Computed values

Calculations on BaSbSe2F (P21/c) with SevenNet-l3i5+D3(BJ) (machine-learned potential) yield a unit cell volume of 535.9 Å³ and a number of atoms in the cell of 20.

Calculations on BiCuTe2 (P3m1) with r2SCANh yield a unit cell volume of 118.2 Å³, a number of formula units Z of 1 and a volume per atom of 29.55 Å³.